{"formula": "Fe6Co", "sg": "C2/m", "xc": "r²SCAN + SOC", "magnetic anisotropy energy [meV per magnetic atom]": 0.0070, "magnetic hardness parameter": 0.14, "spin magnetisation [T]": 2.54}